DFT-r2SCAN predicts that a (001) slab of AuO (space group C2/c) (slab thickness = 5.1 Å) has a theoretical E<sub>g</sub> of 0.30 eV.

DFT-r2SCAN gives CaNi<sub>2</sub>Si (space group Pmmn) a modulus of rigidity of 35.5 GPa, a Young's modulus (Y) of 92.9 GPa, a Poisson coefficient of 0.31, a ρ<sub>calc</sub> of 4.58 g/cm³, a B of 79.5 GPa and a universal elastic anisotropy (A<sub>U</sub>) of 2.4.